Compound & Space group & Functional & Result \\
\hline
K2Cd(N3)4 & C2/m & r2SCAN meta-GGA & largest phonon frequency in the Brillouin zone 2257 cm^-1; maximum longitudinal phonon frequency at the Gamma point 2257 cm^-1 \\
thiospinel NiRh₂S₄ & - & r2SCAN meta-GGA & largest phonon frequency in the Brillouin zone 372 cm^-1; first moment of the normalized phonon density of states 239 cm^-1; Debye temperature from the first moment of the phonon density of states 458 K; largest phonon band gap 64 cm^-1; vibrational zero-point energy 44.4 meV atom⁻¹; specific heat at constant volume at 298 K 0.394 J g⁻¹ K⁻¹ \\